Computed values

compound	symmetry	functional	result
InB5P6	R3	GFN1-xTB (tight binding)	conventional cell volume (hexagonal axes) 506.6 Å³; number of formula units Z 3
rhombohedral SbF3	R-3	r2SCAN+rVV10	conventional cell volume (hexagonal axes) 392.2 Å³; number of formula units Z 6; volume per atom 16.34 Å³
monoclinic Te8Se	C2	DFT-PBEsol	conventional cell volume (Z = 2) 559.3 Å³
Cu2AuSn	Fm-3m	DFT-r2SCAN	conventional cell volume (16 atoms) 251.6 Å³
tetragonal CuFeSe2	P-42m	DFT-PBEsol	conventional cell volume 152.2 Å³; number of formula units Z 2
hexagonal ZrMoN2	P-6m2	DFT-PBEsol	conventional cell volume 43.39 Å³; number of formula units Z 1; volume per atom 10.85 Å³
trigonal HfBF	P-3m1	DFT-PBEsol	conventional cell volume 76.14 Å³; number of formula units Z 2; volume per atom 12.69 Å³
rhombohedral LiLuO2	R-3m	DFT-r2SCAN	conventional cell volume (hexagonal axes, 12 atoms) 139.2 Å³
IrAgCu2	P2/m	PET-OMat-S (machine-learned potential)	conventional cell volume 56.36 Å³; number of atoms in the cell 4; volume per atom 14.09 Å³
rhombohedral Sc4InN5	R-3m	DFT-PBE	conventional cell volume (hexagonal axes, 30 atoms) 355.0 Å³
triclinic MgV6O5F19	P1	r2SCAN+U+rVV10	conventional cell volume (31 atoms) 372.0 Å³; volume per atom 12.00 Å³
LaBiW2O9	P21/c	DFT-r2SCAN	conventional cell volume 712.4 Å³; number of atoms in the cell 52
CdI2-type HfS2	-	PET-OMat-S+D3(BJ) (machine-learned potential)	conventional cell volume 64.48 Å³; number of atoms in the cell 3; volume per atom 21.49 Å³
W2VC3	Cm	r2SCAN+SOC	conventional cell volume (Z = 2) 120.3 Å³
monoclinic AgMgGaTe3	Cm	DFT-HSE06	conventional cell volume 383.4 Å³; number of formula units Z 2
triclinic BeAg2SnTeSe3	P1	DFT-PBEsol	conventional cell volume 200.8 Å³; number of atoms in the cell 8; volume per atom 25.10 Å³
hexagonal RaHfSe3	P63/mmc	DFT-r2SCAN	conventional cell volume (Z = 2) 295.3 Å³
orthorhombic Cs12Ag5BiCuTa5Te24	F222	r2SCAN+rVV10	conventional cell volume (192 atoms) 7672 Å³
monoclinic Sr2Ag3In	Cm	PET-MAD-S 1.6 (machine-learned potential)	conventional cell volume (12 atoms) 319.3 Å³
rhombohedral Sc3HfN4	R-3m	DFT-r2SCAN	conventional cell volume (hexagonal axes, Z = 3) 274.1 Å³
monoclinic Y6Ge2As3Te	C2/m	r2SCAN+rVV10	conventional cell volume (24 atoms) 610.8 Å³
Ba3OSe2	P-3m1	SevenNet-0 (machine-learned potential)	conventional cell volume (6 atoms) 188.8 Å³
tetragonal SrPbBi2	P4/mmm	DFT (LDA)	conventional cell volume 119.5 Å³; number of atoms in the cell 4
B3N2As	I-4m2	PET-OMAD-S (machine-learned potential)	conventional cell volume (12 atoms) 97.25 Å³
orthorhombic Sr2LiAuIn4	Amm2	r2SCAN+rVV10	conventional cell volume (Z = 2) 407.5 Å³; volume per atom 25.47 Å³
orthorhombic W2O3Te3	Cmm2	DFT-PBEsol	conventional cell volume (16 atoms) 470.9 Å³
Hg7O6Cl2	P-1	r2SCAN+D4	conventional cell volume (15 atoms) 282.3 Å³
orthorhombic CsRbTe2	Pmc21	DFT-PBEsol	conventional cell volume 323.9 Å³; number of formula units Z 2; volume per atom 40.49 Å³
rhombohedral CGa4Cl6O	R3m	SevenNet-0+D3(BJ) (machine-learned potential)	conventional cell volume (hexagonal axes, Z = 3) 915.9 Å³
monoclinic Sc4Ni6SnGe3	Pm	DFT-r2SCAN	conventional cell volume 213.8 Å³; number of atoms in the cell 14
Ba2Ir3O8	C2/m	DFT-r2SCAN	conventional cell volume 393.4 Å³; number of formula units Z 2; volume per atom 15.13 Å³
tetragonal LiMgP	P4/nmm	PET-OMat-S (machine-learned potential)	conventional cell volume 113.5 Å³; number of formula units Z 2